compound & space group & functional & calculated gap between filled and empty levels [eV] \\
\hline
Rb11SrK4Zn8Ge8 & Cm & MS0 & 0.000 \\